Computed values

MoPt2Se4Te2 in P-3m1 was studied in r2SCAN+SOC (remark: doubtful: the run may have ended in a false, metastable or unconverged electronic or spin state), where its magnetic moment equals 0.06 μB per formula unit.
CsAgHgTe2 in I-4m2 was studied in r2SCAN+rVV10, where its magnetic moment equals 0.00 μB per formula unit.
USSe in Pnma was studied in r²SCAN, where its magnetic moment equals 2.00 μB per formula unit.
Within HSE, VHfS4 in C2/m is found to have a magnetic moment of 1.00 μB per formula unit.